Calculated properties

Calculations on Zn2Cd3Te5 (Imm2) with DFT-r2SCAN yield a conventional cell volume of 648.3 Å³ and a number of formula units Z of 2.
With r2SCAN+rVV10, we obtain for In31MnAs31Se (R3m) a unit cell volume (hexagonal axes) of 5384 Å³ and a number of atoms in the cell of 192.
Calculations on Zr2Au3 (I4/mmm) with DFT-r2SCAN yield a volume of the unit cell of 193.0 Å³, a number of atoms in the cell of 10 and a volume per atom of 19.30 Å³.
Calculations on monoclinic strontium monoaluminate with DFT-HSE06 yield a unit cell volume (28 atoms) of 385.1 Å³.
With PET-OMat-S (machine-learned potential), we obtain for Nb3Ag (P4/nmm) a unit cell volume (Z = 2) of 145.6 Å³.
Calculations on Ni2NaGe (P6_3/mmc) with DFT-r2SCAN yield a unit-cell volume of 142.1 Å³, a number of formula units Z of 2 and a volume per atom of 17.76 Å³.
With DFT-PBEsol, we obtain for Cs4TlI4Cl (I4) a volume of the conventional unit cell (Z = 2) of 1012 Å³.
Calculations on GaNb6Ti (Amm2) with DFT-r2SCAN yield a volume of the unit cell (Z = 2) of 280.7 Å³.
Calculations on ScFeAu4 (P4/mmm) with DFT-PBEsol yield a volume of the unit cell (Z = 1) of 100.0 Å³.
With DFT-PBE, we obtain for YNbO4 (yttrium orthoniobate) (F222) a unit-cell volume of 358.5 Å³ and a number of atoms in the cell of 24.
Calculations on Rb4SSe (P4/mmm) with PET-OMat-S+D3(BJ) (machine-learned potential) yield a unit-cell volume of 241.8 Å³ and a number of atoms in the cell of 6.
Calculations on ZnGaAsS (Pmm2) with DFT-r2SCAN yield a volume of the unit cell (Z = 5) of 423.4 Å³.
Calculations on Al3PAsSb (Imm2) with DFT-PBEsol yield a cell volume (12 atoms) of 288.1 Å³.
With EAM (force field), we obtain for Pt4Ni5 (I4/mmm) a cell volume V (Z = 2) of 222.1 Å³.
With DFT-r2SCAN, we obtain for InAuPd4 (C2/m) a unit-cell volume of 193.3 Å³ and a number of formula units Z of 2.
Calculations on Ta4PbO11 (P2/c) with r2SCANh yield a volume of the conventional unit cell of 401.9 Å³ and a number of atoms in the cell of 32.
With DFT-HSE06, we obtain for CoLaAs (I4_1md) (remark: doubtful: a missing or small moment may come from starting with too little spin, or none) a unit cell volume (Z = 4) of 240.9 Å³.
Calculations on cubic indium mononitride with PET-OMat-S (machine-learned potential) yield a cell volume V of 128.9 Å³ and a number of atoms in the cell of 8.
Calculations on Ga3P2Sb (P-4m2) with PET-MAD-S 1.6+D3(BJ) (machine-learned potential) yield a unit-cell volume (12 atoms) of 270.1 Å³.
Calculations on CuIrWNb (Pmm2) with r2SCAN+SOC yield a volume of the conventional unit cell (Z = 1) of 59.29 Å³.
Calculations on CuBiF6 (R-3) with r2SCAN+U yield a unit cell volume (hexagonal axes, Z = 3) of 341.5 Å³.
With r2SCAN+D3(BJ)-ATM, we obtain for Li2InGaO4 (C2/m) a unit cell volume of 157.1 Å³, a number of formula units Z of 2 and a volume per atom of 9.821 Å³.
With SevenNet-l3i5+D3(BJ) (machine-learned potential), we obtain for Sc2GaAlO6 (P-6m2) a unit cell volume (10 atoms) of 107.7 Å³.
With DFT-PBEsol, we obtain for MoCa2SrN4 (Pmn2_1) a unit cell volume of 272.9 Å³, a number of formula units Z of 2 and a volume per atom of 17.05 Å³.
With PET-OMAD-S (machine-learned potential), we obtain for Sc3LaAs4 (Pm-3m) a cell volume V of 179.9 Å³ and a number of atoms in the cell of 8.
With DFT-PBE, we obtain for Os2FeCaC4 (Cmcm) a conventional cell volume of 332.8 Å³, a number of formula units Z of 4 and a volume per atom of 10.40 Å³.
Calculations on Zn2CaBaSi2 (P-3m1) with AM05 yield a unit cell volume of 137.9 Å³ and a number of formula units Z of 1.
Calculations on ordered Sn0.5Ge0.5Pb3 (P-42m) with PET-MAD-S 1.6 (machine-learned potential) yield a unit-cell volume (8 atoms) of 305.4 Å³.
With DFT-r2SCAN, we obtain for Bi2Sr2O2Te3 (C2/m) a volume of the unit cell of 515.5 Å³ and a number of formula units Z of 2.
With DFT-PBEsol, we obtain for MgBa4O5 (I4/m) a unit cell volume of 366.2 Å³ and a number of formula units Z of 2.
Calculations on SnIrCa (P4/nmm) with DFT-HSE06 yield a volume of the unit cell of 138.5 Å³, a number of atoms in the cell of 6 and a volume per atom of 23.09 Å³.
Calculations on PtHfGe (Pnma) with vdW-DF3-opt1 yield a conventional cell volume of 198.9 Å³, a number of atoms in the cell of 12 and a volume per atom of 16.57 Å³.